Computed values

According to PBEsol+DMFT, Cr2Fe (space group P-3m1) has a Sommerfeld coefficient of 42.57 mJ/(mol K²).